{"formula": "Sc4Zr3O12", "sg": "No. 2", "case": "calculated at 600 K", "xc": "r²SCAN", "third-order force as a percentage of the second-order force for classical thermal displacements": 19, "percentage of the inverse lifetime of heat-carrying phonons due to four-phonon collisions": 24, "tunnelling contribution as a percentage of thermal conductivity": 53}
{"formula": "Cd5Te4Se", "sg": "P3m1", "case": "at 300 K", "xc": "r²SCAN+rVV10", "third-order force as a percentage of the second-order force for classical thermal displacements": 25, "percentage of the inverse lifetime of heat-carrying phonons due to four-phonon collisions": 31, "tunnelling contribution as a percentage of thermal conductivity": 6}
{"formula": "SrYCuS3", "sg": "Pnma", "case": "at 300 K", "xc": "r²SCAN", "third-order force as a percentage of the second-order force for classical thermal displacements": 20, "percentage of the inverse lifetime of heat-carrying phonons due to four-phonon collisions": 11, "tunnelling contribution as a percentage of thermal conductivity": 8}
{"formula": "Sr2CaSe3", "sg": "P-3m1", "case": "at 300 K", "xc": "r²SCAN+rVV10", "third-order force as a percentage of the second-order force for classical thermal displacements": 18, "percentage of the inverse lifetime of heat-carrying phonons due to four-phonon collisions": 13, "tunnelling contribution as a percentage of thermal conductivity": 2}
{"formula": "KGdS2", "sg": "R-3m", "case": "at 600 K", "xc": "r²SCAN+rVV10", "third-order force as a percentage of the second-order force for classical thermal displacements": 28, "percentage of the inverse lifetime of heat-carrying phonons due to four-phonon collisions": 13, "tunnelling contribution as a percentage of thermal conductivity": 4}
{"formula": "Ho(SeO3)Cl", "sg": "Pnma", "case": "at 600 K", "xc": "r²SCAN", "third-order force as a percentage of the second-order force for classical thermal displacements": 22, "percentage of the inverse lifetime of heat-carrying phonons due to four-phonon collisions": 31, "tunnelling contribution as a percentage of thermal conductivity": 28}
{"formula": "NiScF5", "sg": "No. 15", "case": "calculated at 300 K", "xc": "r²SCAN+U", "third-order force as a percentage of the second-order force for classical thermal displacements": 19, "percentage of the inverse lifetime of heat-carrying phonons due to four-phonon collisions": 17, "tunnelling contribution as a percentage of thermal conductivity": 22}
{"formula": "CoAuO2", "sg": "No. 166", "case": "calculated at 600 K", "xc": "r²SCAN+U", "third-order force as a percentage of the second-order force for classical thermal displacements": 18, "percentage of the inverse lifetime of heat-carrying phonons due to four-phonon collisions": 13, "tunnelling contribution as a percentage of thermal conductivity": 0.00}
{"formula": "Ba2La2O5", "sg": "No. 62", "case": "calculated at 300 K", "xc": "r²SCAN", "third-order force as a percentage of the second-order force for classical thermal displacements": 18, "percentage of the inverse lifetime of heat-carrying phonons due to four-phonon collisions": 14, "tunnelling contribution as a percentage of thermal conductivity": 39}
{"formula": "Mn2Fe(PO4)3", "sg": "C2/c", "case": "at 300 K", "xc": "r²SCAN+U", "third-order force as a percentage of the second-order force for classical thermal displacements": 14, "percentage of the inverse lifetime of heat-carrying phonons due to four-phonon collisions": 25, "tunnelling contribution as a percentage of thermal conductivity": 50}
{"formula": "PtP2O6", "sg": "Pmna", "case": "at 300 K", "xc": "r²SCAN", "third-order force as a percentage of the second-order force for classical thermal displacements": 13, "percentage of the inverse lifetime of heat-carrying phonons due to four-phonon collisions": 12, "tunnelling contribution as a percentage of thermal conductivity": 1}
{"formula": "Zn2Sn3O8", "sg": "No. 186", "case": "calculated at 300 K", "xc": "r²SCAN", "third-order force as a percentage of the second-order force for classical thermal displacements": 15, "percentage of the inverse lifetime of heat-carrying phonons due to four-phonon collisions": 6, "tunnelling contribution as a percentage of thermal conductivity": 5}
{"formula": "pyrite-type SnO2", "case": "calculated at 300 K", "xc": "r²SCAN", "third-order force as a percentage of the second-order force for classical thermal displacements": 13, "percentage of the inverse lifetime of heat-carrying phonons due to four-phonon collisions": 2, "tunnelling contribution as a percentage of thermal conductivity": 2}
{"formula": "Bi2CoSnO6", "sg": "No. 14", "case": "calculated at 300 K", "xc": "r²SCAN+U", "third-order force as a percentage of the second-order force for classical thermal displacements": 15, "percentage of the inverse lifetime of heat-carrying phonons due to four-phonon collisions": 32, "tunnelling contribution as a percentage of thermal conductivity": 42}
{"formula": "cubic Tb2O3", "case": "calculated at 600 K", "xc": "r²SCAN", "third-order force as a percentage of the second-order force for classical thermal displacements": 21, "percentage of the inverse lifetime of heat-carrying phonons due to four-phonon collisions": 5, "tunnelling contribution as a percentage of thermal conductivity": 14}
{"formula": "CuCd2InS4", "sg": "I-42m", "case": "at 300 K", "xc": "r²SCAN", "third-order force as a percentage of the second-order force for classical thermal displacements": 23, "percentage of the inverse lifetime of heat-carrying phonons due to four-phonon collisions": 23, "tunnelling contribution as a percentage of thermal conductivity": 2}
{"formula": "EuIr4In2Ge4", "sg": "No. 121", "case": "calculated at 300 K", "xc": "r²SCAN", "third-order force as a percentage of the second-order force for classical thermal displacements": 16, "percentage of the inverse lifetime of heat-carrying phonons due to four-phonon collisions": 4, "tunnelling contribution as a percentage of thermal conductivity": 5}
{"formula": "BaCu4TiO(PO4)4", "sg": "No. 90", "case": "calculated at 600 K", "xc": "r²SCAN", "third-order force as a percentage of the second-order force for classical thermal displacements": 20, "percentage of the inverse lifetime of heat-carrying phonons due to four-phonon collisions": 18, "tunnelling contribution as a percentage of thermal conductivity": 44}
{"formula": "MgBeSi2P4", "sg": "I-4", "case": "at 600 K", "xc": "r²SCAN", "third-order force as a percentage of the second-order force for classical thermal displacements": 22, "percentage of the inverse lifetime of heat-carrying phonons due to four-phonon collisions": 12, "tunnelling contribution as a percentage of thermal conductivity": 1}
{"formula": "La2ZrS5", "sg": "No. 62", "case": "calculated at 300 K", "xc": "r²SCAN", "third-order force as a percentage of the second-order force for classical thermal displacements": 15, "percentage of the inverse lifetime of heat-carrying phonons due to four-phonon collisions": 8, "tunnelling contribution as a percentage of thermal conductivity": 13}
{"formula": "NiInTeO6", "sg": "No. 102", "case": "calculated at 300 K", "xc": "r²SCAN+U", "third-order force as a percentage of the second-order force for classical thermal displacements": 15, "percentage of the inverse lifetime of heat-carrying phonons due to four-phonon collisions": 4, "tunnelling contribution as a percentage of thermal conductivity": 4}
{"formula": "Sr6MnIn(BO3)6", "sg": "No. 2", "case": "calculated at 600 K", "xc": "r²SCAN+U", "third-order force as a percentage of the second-order force for classical thermal displacements": 20, "percentage of the inverse lifetime of heat-carrying phonons due to four-phonon collisions": 11, "tunnelling contribution as a percentage of thermal conductivity": 37}
{"formula": "AgPS2", "sg": "No. 148", "case": "calculated at 300 K", "xc": "r²SCAN", "third-order force as a percentage of the second-order force for classical thermal displacements": 20, "percentage of the inverse lifetime of heat-carrying phonons due to four-phonon collisions": 14, "tunnelling contribution as a percentage of thermal conductivity": 19}
{"formula": "Cu3FeS4", "sg": "No. 215", "case": "calculated at 300 K", "xc": "r²SCAN", "third-order force as a percentage of the second-order force for classical thermal displacements": 24, "percentage of the inverse lifetime of heat-carrying phonons due to four-phonon collisions": 25, "tunnelling contribution as a percentage of thermal conductivity": 1}